Calculated properties

DFT (r2SCAN) predicts that K2NaLi(SO4)2 (space group P3, trigonal) has an electronic permittivity of 2.34, a lowest optical vibration of 53 cm⁻¹, a highest vibration at Γ, with the longitudinal shift of 1249 cm⁻¹ and a polar coupling factor 1/ε∞ − 1/ε0 of 0.342.

r2SCAN+rVV10 predicts that AgGaI4 (space group I-4, tetragonal) has a calculated least direct gap of 2.69 eV.

DFT (r2SCAN) predicts that BaNb2V2O11 (space group R-3m) has a formation energy of -2.9 eV/atom.

LAK predicts that C49-titanium disilicide has a density of states within about 0.2 eV of the Fermi level of 0.239 states/eV per atom and an energy relative to the Fddd structure of -19.43 meV/atom.